Calculated properties

1. Cs$_{2}$PbSnF$_{6}$ (P4/mmm, no. 123): DFT (PBEsol) conventional cell volume 215.5 Å³, number of formula units Z 1